First-principles data

compound & symmetry & functional & remark & total magnetic moment per formula unit [μB] \\
\hline
La$_2$Pd$_4$Ga$_3$ & Cmce & r²SCAN & - & 0.00 \\
ZrTa$_2$Zn & P4mm & r²SCAN & - & 0.00 \\
La$_2$FeOsN$_5$ & P4/mmm & r²SCAN & - & 2.13 \\
Nb2Mn2FeB2 & Pmmn & r²SCAN & - & 0.00 \\
Y2Mg3Pd & P4/mmm & GGA-PBEsol & - & 0.00 \\
ZnAl$_2$GeSe$_6$ & P2 & r2SCAN+rVV10 & - & 0.00 \\
CaMo$_2$O$_4$ & I$\bar{4}$m2 & r²SCAN & - & 0.00 \\
(H$_2$O$_2$)(Br$_2$) & P2$_1$/c & r2SCAN+rVV10 & - & 0.00 \\
Sc$_5$In$_2$Si$_2$ & Cmce & r²SCAN & - & 0.00 \\
RbBi$_2$F$_7$ & C2/m & r2SCAN+rVV10 & - & 0.00 \\
SnB3O6 & R3 & r²SCAN & - & 0.00 \\
HfRuCoSi & F$\bar{4}$3m & LDA & another spin order may be lower & 0.76 \\